Simulation summary

1. Sc2IrZn [P4/mmm]: r²SCAN plasma frequency 3.99 eV, rms Fermi velocity 5.34 ×10⁵ m/s, resistivity times mean free path 17.0 ×10⁻¹⁶ Ω m², lowest plasma frequency 3.64 eV, highest plasma frequency 4.62 eV, resistivity times mean free path along best axis 13.3 ×10⁻¹⁶ Ω m²
2. La3Fe2Si2N3 [I4/mmm]: r²SCAN plasma frequency 2.55 eV, rms Fermi velocity 3.97 ×10⁵ m/s, resistivity times mean free path 32.5 ×10⁻¹⁶ Ω m², lowest plasma frequency 1.46 eV, highest plasma frequency 2.95 eV, resistivity times mean free path along best axis 24.7 ×10⁻¹⁶ Ω m²
3. tetragonal Ge2 Rh5 Sc2 Zn1 [P4/mbm, tetragonal]: r²SCAN plasma frequency 2.78 eV, rms Fermi velocity 4.91 ×10⁵ m/s, resistivity times mean free path 32.5 ×10⁻¹⁶ Ω m², lowest plasma frequency 1.75 eV, highest plasma frequency 4.13 eV, resistivity times mean free path along best axis 15.2 ×10⁻¹⁶ Ω m²
4. hcp Cd: r²SCAN plasma frequency 7.87 eV, rms Fermi velocity 15.3 ×10⁵ m/s, resistivity times mean free path 12.5 ×10⁻¹⁶ Ω m², lowest plasma frequency 7.76 eV, highest plasma frequency 8.07 eV, resistivity times mean free path along best axis 12.5 ×10⁻¹⁶ Ω m²
5. Hf3Rh2Si3 [Cmcm]: r²SCAN plasma frequency 3.19 eV, rms Fermi velocity 3.36 ×10⁵ m/s, resistivity times mean free path 18.2 ×10⁻¹⁶ Ω m², lowest plasma frequency 3.10 eV, highest plasma frequency 3.29 eV, resistivity times mean free path along best axis 16.4 ×10⁻¹⁶ Ω m²
6. TaNbS [P4/nmm]: r²SCAN plasma frequency 3.30 eV, rms Fermi velocity 3.38 ×10⁵ m/s, resistivity times mean free path 18.5 ×10⁻¹⁶ Ω m², lowest plasma frequency 2.19 eV, highest plasma frequency 3.73 eV, resistivity times mean free path along best axis 14.6 ×10⁻¹⁶ Ω m²
7. cubic Au3 Mn1 Te4 [P-43m, cubic]: r2SCAN+rVV10 plasma frequency 3.44 eV, rms Fermi velocity 5.54 ×10⁵ m/s, resistivity times mean free path 24.9 ×10⁻¹⁶ Ω m²
8. monoclinic La4 N1 Pd1 [C2/c, monoclinic]: r²SCAN plasma frequency 2.13 eV, rms Fermi velocity 2.24 ×10⁵ m/s, resistivity times mean free path 26.3 ×10⁻¹⁶ Ω m², lowest plasma frequency 1.98 eV, highest plasma frequency 2.41 eV, resistivity times mean free path along best axis 20.5 ×10⁻¹⁶ Ω m²
9. monoclinic Gd3 Ni2 [C2/m, monoclinic]: r²SCAN plasma frequency 2.55 eV, rms Fermi velocity 2.63 ×10⁵ m/s, resistivity times mean free path 21.8 ×10⁻¹⁶ Ω m², lowest plasma frequency 2.10 eV, highest plasma frequency 2.99 eV, resistivity times mean free path along best axis 16.1 ×10⁻¹⁶ Ω m²
10. monoclinic Au6 Cu1 Sn1 Sr2 [C2/m, monoclinic]: r²SCAN plasma frequency 3.98 eV, rms Fermi velocity 6.58 ×10⁵ m/s, resistivity times mean free path 21.6 ×10⁻¹⁶ Ω m², lowest plasma frequency 2.79 eV, highest plasma frequency 4.94 eV, resistivity times mean free path along best axis 14.5 ×10⁻¹⁶ Ω m²
11. tetragonal In4 Sn1 Te5 [I4/mmm, tetragonal]: r2SCAN+rVV10 plasma frequency 4.94 eV, rms Fermi velocity 8.15 ×10⁵ m/s, resistivity times mean free path 17.4 ×10⁻¹⁶ Ω m², lowest plasma frequency 4.78 eV, highest plasma frequency 5.24 eV, resistivity times mean free path along best axis 16.5 ×10⁻¹⁶ Ω m²
12. monoclinic Al1 In5 [Cm, monoclinic]: r²SCAN plasma frequency 8.10 eV, rms Fermi velocity 12.2 ×10⁵ m/s, resistivity times mean free path 9.67 ×10⁻¹⁶ Ω m², lowest plasma frequency 7.21 eV, highest plasma frequency 8.69 eV, resistivity times mean free path along best axis 8.77 ×10⁻¹⁶ Ω m²
13. tetragonal Pt5 Rh4 Ru1 [P4/mmm, tetragonal]: r²SCAN plasma frequency 7.01 eV, rms Fermi velocity 4.27 ×10⁵ m/s, resistivity times mean free path 4.76 ×10⁻¹⁶ Ω m², lowest plasma frequency 6.39 eV, highest plasma frequency 7.30 eV, resistivity times mean free path along best axis 4.26 ×10⁻¹⁶ Ω m²
14. monoclinic Al1 Au5 Sn1 [C2/c, monoclinic]: r²SCAN plasma frequency 5.54 eV, rms Fermi velocity 8.51 ×10⁵ m/s, resistivity times mean free path 14.5 ×10⁻¹⁶ Ω m², lowest plasma frequency 5.04 eV, highest plasma frequency 5.94 eV, resistivity times mean free path along best axis 12.8 ×10⁻¹⁶ Ω m²
15. orthorhombic Sc1 Ti2 [Cmcm, orthorhombic]: r²SCAN plasma frequency 1.07 eV, rms Fermi velocity 1.55 ×10⁵ m/s, resistivity times mean free path 73.2 ×10⁻¹⁶ Ω m², lowest plasma frequency 1.03 eV, highest plasma frequency 1.11 eV, resistivity times mean free path along best axis 66.8 ×10⁻¹⁶ Ω m²
16. cubic In1 Pd1 Ru1 Zr1 [F-43m, cubic]: r²SCAN plasma frequency 4.51 eV, rms Fermi velocity 4.24 ×10⁵ m/s, resistivity times mean free path 10.9 ×10⁻¹⁶ Ω m²
17. orthorhombic Au2 Rh1 Y5 [Pbam, orthorhombic]: r²SCAN plasma frequency 2.13 eV, rms Fermi velocity 2.31 ×10⁵ m/s, resistivity times mean free path 28.5 ×10⁻¹⁶ Ω m², lowest plasma frequency 1.62 eV, highest plasma frequency 2.76 eV, resistivity times mean free path along best axis 21.1 ×10⁻¹⁶ Ω m²
18. NiCu3 [P63/mmc]: r²SCAN plasma frequency 5.76 eV, rms Fermi velocity 5.56 ×10⁵ m/s, resistivity times mean free path 8.69 ×10⁻¹⁶ Ω m², lowest plasma frequency 5.67 eV, highest plasma frequency 5.94 eV, resistivity times mean free path along best axis 8.50 ×10⁻¹⁶ Ω m²
19. orthorhombic Ir1 Tm3 [Pnma, orthorhombic]: r²SCAN plasma frequency 2.07 eV, rms Fermi velocity 2.36 ×10⁵ m/s, resistivity times mean free path 29.8 ×10⁻¹⁶ Ω m², lowest plasma frequency 1.97 eV, highest plasma frequency 2.18 eV, resistivity times mean free path along best axis 29.0 ×10⁻¹⁶ Ω m²
20. triclinic Ag2 Au5 Pd4 [P-1, triclinic]: r²SCAN plasma frequency 5.68 eV, rms Fermi velocity 8.50 ×10⁵ m/s, resistivity times mean free path 13.6 ×10⁻¹⁶ Ω m², lowest plasma frequency 5.21 eV, highest plasma frequency 6.05 eV, resistivity times mean free path along best axis 12.2 ×10⁻¹⁶ Ω m²
21. monoclinic Fe1 Ti8 V2 [C2/m, monoclinic]: r²SCAN plasma frequency 2.10 eV, rms Fermi velocity 2.08 ×10⁵ m/s, resistivity times mean free path 25.7 ×10⁻¹⁶ Ω m², lowest plasma frequency 1.85 eV, highest plasma frequency 2.30 eV, resistivity times mean free path along best axis 21.8 ×10⁻¹⁶ Ω m²
22. Y2PtGa10 [I4/mmm]: r²SCAN plasma frequency 3.70 eV, rms Fermi velocity 6.57 ×10⁵ m/s, resistivity times mean free path 27.5 ×10⁻¹⁶ Ω m², lowest plasma frequency 1.84 eV, highest plasma frequency 4.34 eV, resistivity times mean free path along best axis 20.7 ×10⁻¹⁶ Ω m²
23. orthorhombic Co3 Pt1 [Pmmn, orthorhombic]: r²SCAN plasma frequency 5.42 eV, rms Fermi velocity 5.23 ×10⁵ m/s, resistivity times mean free path 11.2 ×10⁻¹⁶ Ω m², lowest plasma frequency 5.32 eV, highest plasma frequency 5.59 eV, resistivity times mean free path along best axis 9.29 ×10⁻¹⁶ Ω m²
24. cubic In4 Mo1 [Im-3m, cubic]: r²SCAN plasma frequency 1.16 eV, rms Fermi velocity 4.37 ×10⁵ m/s, resistivity times mean free path 173 ×10⁻¹⁶ Ω m²